compound  symmetry  system  functional  result
pyrochlore FeF₃  -  absolute temperature 600 K  r2SCAN+U  phonon thermal conductivity 2.6 W/mK; isotopically pure lattice thermal conductivity 2.6 W/mK; lattice thermal conductivity of a polycrystal with 100 nm grains 2.2 W/mK; lattice thermal diffusivity 1.2 mm²/s; ρc_v 2.26 MJ/(m³ K); heat-capacity-weighted anharmonic linewidth-to-frequency ratio in percent 6.3
Zn(OH)F  Pnma  absolute temperature 300 K  r2SCAN  phonon thermal conductivity 4.1 W/mK; isotopically pure lattice thermal conductivity 4.1 W/mK; lattice thermal conductivity of a polycrystal with 100 nm grains 3.2 W/mK; lattice thermal diffusivity 1.3 mm²/s; ρc_v 3.11 MJ/(m³ K)
patronite VS₄  C2/c  absolute temperature 300 K  r2SCAN+rVV10  phonon thermal conductivity 6.8 W/mK; isotopically pure lattice thermal conductivity 6.8 W/mK; lattice thermal conductivity of a polycrystal with 100 nm grains 4.7 W/mK; lattice thermal diffusivity 4.1 mm²/s; ρc_v 1.68 MJ/(m³ K); heat-capacity-weighted anharmonic linewidth-to-frequency ratio in percent 1.1
Co₃(C₂O₄)(SeO₃)₂  C2/m  absolute temperature 300 K  r2SCAN+U  phononic part of the thermal conductivity for heat flow along the crystallographic a axis 4.9 W/mK; lattice thermal conductivity along the b axis 4.0 W/mK; phonon thermal conductivity parallel to c 2.4 W/mK